Calculated properties

At the PBEsol level, C3Si5 (space group R3m, rhombohedral) shows a unit cell volume (hexagonal axes) of 285.9 Å³ and a number of formula units Z of 3. According to r2SCAN+rVV10, Rb3BrCl6 (space group Pbam, orthorhombic) has a unit cell volume (20 atoms) of 613.6 Å³ and a volume per atom of 30.68 Å³. At the r2SCAN level, Ag2ZnIn2S5 (space group C2221) shows a cell volume (40 atoms) of 940.0 Å³. At the PBEsol level, Cu2MgSiSeTe3 (space group Cm, monoclinic) shows a volume of the unit cell (Z = 2) of 410.9 Å³.